When Si-site Pb (site 2 of 3) in CaSiO3-walstromite (substituted fraction x = 1/6) is calculated with MACE-MPA-0 (machine-learned potential), the substitution energy is 7.6 eV. When Ag substituting for Pt in Hf6PtSn (Pm-3) (1 in 4) is calculated with SevenNet-l3i5 (machine-learned potential), the substitution energy is 2.2 eV. We ran AM05 on P substituting for As in BaMgAsF (P4/nmm) (1 in 8) (remark: doubtful: it includes the strain energy of another functional's geometry) and found that its substitution energy is 0.0 eV. When Al substituting for Si in CaMnRuSi2 (I-4m2) (1 in 10) is calculated with r2SCAN+rVV10 (remark: doubtful: it includes the strain energy of another functional's geometry), the substitution energy is 1.2 eV.